{"formula": "rhombohedral ZnAgF3", "sg": "R-3c", "case": "CB electrons", "xc": "r2SCAN + spin-orbit coupling", "thermoelectric power at room temperature and a carrier density of 1e+18 cm⁻³ [μV K⁻¹]": -386, "thermoelectric power at room temperature and a carrier density of 1e+19 cm⁻³ [μV K⁻¹]": -196, "thermoelectric power at room temperature and a carrier density of 1e+20 cm⁻³ [μV K⁻¹]": -60}
{"formula": "sulvanite Cu3VS4", "sg": "P-43m", "case": "(111) surface, ending in V over 3 S, from the bulk band edges", "xc": "HSE06 hybrid DFT", "conduction band minimum below the vacuum level [eV]": 2.48}